Simulation summary

Ca2CePaP4 (space group P2/m) by DFT (r2SCAN) -> μ_0M 0.055 T, spin polarization P at the Fermi energy 70 %
TlBe2VF8 (space group R-3) by r2SCAN+U -> absolute value of the spin moment μ_S at the V site (SOC included) 1.55 μ_B, total spin moment M_spin with spin–orbit coupling (SOC) 2.00 μB per formula unit
CsMnO4 (space group Pnma) by DFT (r2SCAN) -> wavenumber ν̃ of the most intense IR line 965 1/cm, intensity of the strongest IR band 440 km/mol, infrared intensity sum 1368 km/mol, maximum polar LO phonon wavenumber 1021 1/cm
AgInSe2(103) [I-42d]/AgGaSe2(103) [I-42d] interface by hybrid DFT (HSE06) (remark: not checked against measurements) -> valence band lineup (AgInSe2 measured from AgGaSe2) -0.01 eV, conduction band lineup (AgInSe2 measured from AgGaSe2) -0.52 eV
ordered Cd0.25Zn0.75O (space group Pmn21), oxygen vacancy (V_{O}), 2a site (0, 0.8, 0.13), most favorable growth conditions for the defect by r2SCAN with HSE06 band edges (remark: further charges may be stable) -> formation energy (E_F = E_g/2) 0.23 eV
CdIn2GeAs4 (space group I-42m), Mg on In's site, in the growth that favours it most by r2SCAN+rVV10 with HSE06 band edges -> defect formation energy at the valence band maximum (q = 0) 0.70 eV, defect formation energy at the valence band maximum (q = -1) 0.72 eV
In3SbO7 (space group Cmcm) by DFT (r2SCAN) -> bulk/shear modulus ratio 2.42, longitudinal wave speed c_L 6.26 km/s, shear-wave speed c_s 3.23 km/s, average acoustic velocity 3.62 km/s, T_D 468 K, minimum phonon thermal conductivity 1.3 W/m-K
ZrNbCu2Ge4 (space group P4mm) by DFT (r2SCAN) -> optical absorption per unit volume of a small spherical particle in water between 400 and 700 nm 11 μm²/μm³, optical absorption per unit volume of a small spherical particle in water between 700 and 1350 nm 3.2 μm²/μm³
Ba2Cu2VF12 (space group P-1) by r2SCAN+U -> band-gap shift per unit pressure -53.0 meV/GPa, calculated bandgap volume deformation potential α_V 2.85 eV, calculated slope of the minimum direct gap vs. ln(V/V_0) 2.86 eV, fractional change in magnetic moment per fractional change in volume -0.16, bulk modulus (K) 53.8 GPa
LuAg6O8Cl (space group Fm-3m) by DFT (r2SCAN) -> optical absorption per unit volume of a small spherical particle in water between 400 and 700 nm 18 μm²/μm³, optical absorption per unit volume of a small spherical particle in water between 700 and 1350 nm 12 μm²/μm³
FeAlO(PO4) (space group P21/c) by r2SCAN+U -> bulk modulus B 91 GPa
SrIrZn2 (space group Cmcm) by DFT (r2SCAN) -> average volume of strontium atoms by Bader partitioning 20.3 Å3, average volume of iridium atoms by Bader partitioning 27.2 Å3, average volume of zinc atoms by Bader partitioning 19.0 Å3
Mn3Al2B2 (space group Cmmm) by PBEsol+DMFT at 600 K with a fixed double counting -> proportion of states on the magnetic ions at the poorer edge of the DMFT band gap, defined as 0 if the gap is absent or set by a broad band 0.00 %
CaMnO3 (space group Imma) by hybrid DFT (HSE06) -> magnitude of the largest Mn magnetic moment within atomic spheres 2.55 μ_B [experimental value: CaMnO3 (perovskite, Pnma): ordered moment 2.7 μB (for Mn, 97% of Mn as Mn4+)]
ZnGaAlO4 (space group Imma), aluminum vacancy (V_{Al}), growth conditions most conducive to defect formation by r2SCAN with HSE06 band edges -> defect formation energy at the valence band maximum (q = +2) 4.63 eV, defect formation energy at the valence band maximum (q = +1) 5.20 eV, defect formation energy at the valence band maximum (q = -2) 9.33 eV, defect formation energy at the valence band maximum (q = -3) 12.14 eV
BiSbCl (space group C2/m) by r2SCAN+rVV10 shifted to the HSE06 gap -> refractive index n_a at 589 nm 3.85, RI (λ = 589 nm, ⊥ ab plane) 3.54, real part of the refractive index for E ∥ b at 589 nm 4.06